Compound & Space group & Theory & Result \\
\hline
AuLa$_{2}$Rh & R3m & r2SCAN & volume of the unit cell (hexagonal axes) 334.6 Å³; number of atoms in the cell 12; volume per atom 27.89 Å³ \\
In$_{4}$N$_{6}$ScY & C2/m & LDA & unit cell volume 299.4 Å³; number of formula units Z 2 \\